crystal & symmetry & case & functional & remark & result & measured \\
\hline
SnGe14Si & R3m & neutral H interstitial, 48-atom cell & DFT (r2SCAN) & - & computed gap between filled and empty levels 0.000 eV & - \\
Ta$_3$Mo$_5$(100) & #139 & t$_{film}$ = 11.2 Å & vdW-DF2 & doubtful & density of states within about 0.2 eV of the Fermi level 0.774 states/eV per atom & - \\
Sc$_2$S$_3$ & #70 & - & DFT (r2SCAN) & - & energy above hull 0.0 meV/atom; cohesive energy 5.58 eV/atom; density 2.89 g/cm³ & cohesive energy = 5.71 eV per atom (heats of formation), density = 2.897 g/cm³ (pycnometry) \\
Cu$_2$SnSe$_2$Br$_2$ & #166 & - & DFT (r2SCAN) & - & net moment 0.00 μB per atom & - \\
Rh$_4$GaGe$_3$ & #146 & - & DFT (r2SCAN) & - & electrons per atom (filled shells, Ge 4s) 1.3; band centre from the Fermi level (filled shells, Ge 4s) -9.40 eV; electrons per atom (filled shells, Ge 4p) 2.6; band centre from the Fermi level (filled shells, Ge 4p) -4.45 eV & - \\
Cs3SI & Pnma & - & r2SCAN+rVV10 & - & electrons per atom (filled shells, Cs 5p) 6.0; band centre from the valence band top (filled shells, Cs 5p) -8.50 eV; electrons per atom (filled shells, S 3p) 5.4; band centre from the valence band top (filled shells, S 3p) -0.18 eV; electrons per atom (filled shells, I 5p) 5.7; band centre from the valence band top (filled shells, I 5p) -2.55 eV & - \\
YGG (Y$_3$Ga$_5$O$_{12}$) & - & - & BLYP & - & isotropic shear modulus 78.3 GPa; isotropic Young's modulus 199 GPa; isotropic Poisson's ratio 0.270; elastic constant C11 238 GPa; elastic constant C12 96.8 GPa; elastic constant C13 96.8 GPa & shear modulus = 92 GPa (garnet, single crystal, average from measured elastic constants, Brillouin scattering), Young's modulus = 235 GPa (garnet, single crystal, average from measured elastic constants, Brillouin scattering), Poisson's ratio = 0.28 (garnet, single crystal, average from measured elastic constants, Brillouin scattering), C11 = 290 GPa (garnet), C12 = 117.3 GPa (garnet, single crystal, 300 K) \\
W$_4$Mo$_3$ & #166 & -1.2% equibiaxial strain in (0001) & DFT (PBEsol) & - & density of states within about 0.2 eV of the Fermi level 0.522 states/eV per atom; energy relative to the unstrained cell 7.517 meV/atom; mean in-plane stress, positive in tension -6.280 GPa & - \\
TiPdPtCu & #119 & - & DFT (r2SCAN) & - & resistivity times mean free path along worst axis 20.5 ×10⁻¹⁶ Ω m² & - \\
Ca$_3$Pd$_4$Ge$_2$ & #12 & - & DFT (r2SCAN) & - & mean Bader charge (Ca) 1.40 e; mean Bader charge (Pd) -0.90 e; mean Bader charge (Ge) -0.31 e & - \\
In$_3$Te & #74 & - & r2SCAN+rVV10 & - & shear modulus 8.7 GPa; Young's modulus 24.3 GPa; Poisson ratio 0.39; density 6.90 g/cm³; hydrostatic bulk modulus 36.7 GPa; universal anisotropy index 3.0 & - \\
LaZrCu$_2$Sb$_2$ & #164 & - & DFT (PBEsol) & without LO-TO splitting & top optical phonon 238 cm⁻¹ & - \\
C13H16BNO2 & C2/c & - & r2SCAN+rVV10 & - & elastic constant (C11) 14.9 GPa; elastic constant (C12) 4.1 GPa; elastic constant (C13) 7.0 GPa; elastic constant (C22) 28.4 GPa; elastic constant (C23) 2.3 GPa; elastic constant (C33) 10.3 GPa & - \\
Fe$_3$TiO$_6$ & #1 & - & r2SCAN+U & - & field gradient Vzz (Ti) 2.17 ×10²¹ V/m²; field gradient's asymmetry (Ti) 0.29; quadrupole coupling size (Ti) 12.9 MHz; highest NQR line (Ti) 2.75 MHz & - \\
Mg4YSc3Ir2 & Amm2 & -2.25% biaxial strain in the (010) plane, other dimensions held & PET-OMAD-S (machine-learned potential) & - & lowest optical phonon at the zone centre (negative if imaginary) 105.6 cm⁻¹ & - \\
ZrPd8Al2 & Immm & - & DFT (r2SCAN) & - & wavelength (dip in reflectance) 540 nm; reflectance (dip in reflectance) 51 % & - \\
La$_4$Ni$_3$O$_8$ & #139 & - & r2SCAN+U & - & isochoric specific heat at 298 K 0.372 J/(g K) & - \\
Pt$_2$PdGa & #123 & - & DFT (r2SCAN) & metallic, and in good metals electrons carry most of the heat & electronic thermal conductivity by Wiedemann Franz at 300 K 140 W/(m K); bulk over shear modulus 3.30; longitudinal sound speed 4.39 km/s; transverse sound speed 2.04 km/s; mean sound speed 2.30 km/s; Debye temperature 278 K; minimum lattice thermal conductivity 0.78 W/(m K) & - \\
Sr$_2$Rh$_4$Sn$_3$As & #115 & - & DFT (r2SCAN) & - & field gradient Vzz (Sr) -1.03 ×10²¹ V/m²; field gradient's asymmetry (Sr) 0.12; quadrupole coupling size (Sr) 7.63 MHz; highest NQR line (Sr) 1.27 MHz; field gradient Vzz (As) -8.93 ×10²¹ V/m²; field gradient's asymmetry (As) 0.00 & - \\
Sn$_4$AsSeS$_2$ & #10 & neutral S-on-As antisite, vs. pure elements, 32 atoms/cell & DFT (PBEsol) & - & defect formation energy -0.98 eV & - \\
cubic antiperovskite Ca$_3$SbN & - & - & DFT (r2SCAN) & - & density 3.73 g/cm³; energy above competing phases -130 meV/atom; cohesive energy 4.02 eV/atom & - \\
LaNiRhSbP & P4/nmm & - & DFT (r2SCAN) & - & mean Bader charge (La) 1.56 e; mean Bader charge (Ni) -0.37 e; mean Bader charge (Rh) -0.34 e; mean Bader charge (Sb) -0.22 e; mean Bader charge (P) -0.63 e & - \\
TbP$_5$O$_{14}$ & #14 & - & r2SCAN shifted to the HSE06 gap & - & refractive index at 589 nm (at 26° from c) 1.61; refractive index at 589 nm (at 26° from a) 1.62; refractive index at 589 nm (along b) 1.64 & - \\
CoNb$_3$(PO$_4$)$_6$ & #1 & - & r2SCAN+U & - & bulk modulus 66 GPa & - \\
FeCuSb4 & P2/m & - & DFT (r2SCAN) & - & volume 22.2 Å³ per atom & - \\
TiTaNiPt & P4mm & - & DFT (r2SCAN) & - & quadrupole coupling size (Ta) 600 MHz; highest NQR line (Ta) 129 MHz; field gradient Vzz (Ni) -4.04 ×10²¹ V/m²; field gradient's asymmetry (Ni) 0.00; quadrupole coupling size (Ni) 15.8 MHz; highest NQR line (Ni) 7.91 MHz & - \\
Mn2AuN & P21/m & - & DFT (r2SCAN) & - & states at Fermi level with spin-orbit coupling 0.34 per eV per atom & - \\
ZnBeTe2 & Pmn21 & - & hybrid DFT (HSE06) & - & computed band gap 2.63 eV & - \\
Ag$_2$TeS$_3$ & #9 & - & hybrid DFT (HSE06) & - & electronic permittivity 6.86; refractive index 2.62; birefringence 0.192; reflectance below the gap 0.200; electronic polarisability 22.4 Å³ per formula unit & - \\
Pd$_{13}$In$_5$ & #12 & - & DFT (r2SCAN) & - & electrons per atom (filled shells, Pd 4d) 9.4; band centre from the Fermi level (filled shells, Pd 4d) -2.64 eV; electrons per atom (filled shells, In 5s) 1.1; band centre from the Fermi level (filled shells, In 5s) -6.16 eV; electrons per atom (filled shells, In 5p) 1.9; band centre from the Fermi level (filled shells, In 5p) -3.68 eV & - \\
Mg3ZnO4 & Cm & (11-1) surface, ending in Mg2O2 over MgZnO2, from the bulk band edges & DFT (r2SCAN) & - & surface ionization energy 5.50 eV & - \\
LaRhPtAs2 & P4/nmm & - & DFT (r2SCAN) & - & computed band gap 0.00 eV & - \\